First-principles data

We ran PBE on Hf2MoN3 in P-3m1 and found that its conventional cell volume is 67.12 Å³, its number of atoms in the cell is 6 and its volume per atom is 11.19 Å³.
We ran LDA on monoclinic InSe and found that its conventional cell volume (8 atoms) is 196.0 Å³.
We ran r²SCAN on LiBaGdS3 in C2/m and found that its conventional cell volume is 592.1 Å³ and its number of atoms in the cell is 24.
When BaScAu in P4/nmm is calculated with PBEsol, the conventional cell volume is 173.0 Å³ and the number of atoms in the cell is 6.
We ran PET-OMAD-S (machine-learned potential) on LaCdGa2Al4 in P4/mmm and found that its conventional cell volume is 162.0 Å³ and its number of formula units Z is 1.
When Ti2BiN in Pmmn is calculated with r²SCAN, the conventional cell volume is 139.6 Å³ and the number of atoms in the cell is 8.
We ran PET-OMat-S (machine-learned potential) on BaCu8P4 in P-1 and found that its conventional cell volume is 201.7 Å³ and its number of formula units Z is 1.
When Li2WO3 in C2/c is calculated with PET-OMat-S (machine-learned potential) (remark: doubtful: it relaxed to a cell whose proportions differ from the given one's by over 8%), the conventional cell volume is 240.1 Å³ and the number of atoms in the cell is 24.
We ran PBEsol on Zr2Ti2VN5 in Imm2 and found that its conventional cell volume (Z = 2) is 204.4 Å³.
We ran MACE-MPA-0 (machine-learned potential) on NaMoF6 in Fm-3m and found that its conventional cell volume is 642.2 Å³ and its number of atoms in the cell is 32.
When YRh2Pb in Fm-3m is calculated with r²SCAN, the conventional cell volume (16 atoms) is 300.5 Å³.
When MgPd2Zn3 in P6/mmm is calculated with PET-OMAD-S (machine-learned potential), the conventional cell volume is 94.34 Å³, the number of formula units Z is 1 and the volume per atom is 15.72 Å³.
When NiAs-type MgTe is calculated with WC, the conventional cell volume is 106.0 Å³, the number of atoms in the cell is 4 and the volume per atom is 26.50 Å³.
We ran r²SCAN on Au2Ag2Ga in P4/mbm and found that its conventional cell volume is 186.0 Å³ and its number of atoms in the cell is 10.
We ran MACE-MPA-0 (machine-learned potential) on In2GaAlAs4 in Cm and found that its conventional cell volume is 423.6 Å³, its number of atoms in the cell is 16 and its volume per atom is 26.47 Å³.
We ran r²SCAN on Y3In3Se5S in Cm and found that its conventional cell volume is 683.7 Å³ and its number of formula units Z is 2.
When Pt6Ga8Ge in R-3 is calculated with PET-OMAD-S (machine-learned potential), the conventional cell volume (hexagonal axes, 45 atoms) is 736.3 Å³.
We ran r2SCAN+SOC on Nb5C4N in R-3m and found that its conventional cell volume (hexagonal axes) is 334.9 Å³, its number of atoms in the cell is 30 and its volume per atom is 11.16 Å³.
When chalcopyrite ZnSiAs2 in I-42d is calculated with HSE06, the conventional cell volume is 346.6 Å³ and the number of formula units Z is 4.
When LaAl2P in P6_222 is calculated with PBE, the conventional cell volume is 265.0 Å³ and the number of formula units Z is 3.
We ran r2SCAN+SOC on CaCd3O4 in Pm-3m and found that its conventional cell volume is 105.4 Å³, its number of formula units Z is 1 and its volume per atom is 13.17 Å³.
When Sn2Ge4Te3Se3 in Cm is calculated with PBEsol, the conventional cell volume is 622.4 Å³ and the number of formula units Z is 2.
When Ga2Al2BAs5 in R3m is calculated with HSE06, the conventional cell volume (hexagonal axes, 30 atoms) is 632.7 Å³.
When MoCoIrGe in F-43m is calculated with OFR2, the conventional cell volume (16 atoms) is 211.4 Å³.